Simulation summary

wurtzite-derived BeSiN2, Be_i migration, ion charge: 2, path: the easiest that leads in all three directions by r2SCAN on a learned potential's paths -> migration barrier in all three directions 0.41 eV